Simulation summary

## Ca₆AgIn₅ (P2/m)
r²SCAN results
DOS at EF: 0.52 per eV per atom

## Zr₄AuN₂ (Cmcm)
r²SCAN results
DOS at EF: 0.41 per eV per atom